Simulation summary

Compound & Symmetry & Theory & Result \\
\hline
BaSrNBr & R3m & r2SCAN+rVV10 & unit cell volume (hexagonal axes, Z = 3) 312.2 Å³; volume per atom 26.02 Å³ \\
Mg$_{4}$AuSn & I422 & r²SCAN & unit-cell volume (12 atoms) 263.7 Å³ \\
IrB & P6$_{3}$/mmc & HSE & unit-cell volume (4 atoms) 41.17 Å³ \\
Cs$_{2}$Nb$_{3}$Tc$_{3}$Se$_{6}$ & P$\bar{6}$ & r2SCAN+rVV10 & conventional cell volume (14 atoms) 359.0 Å³ \\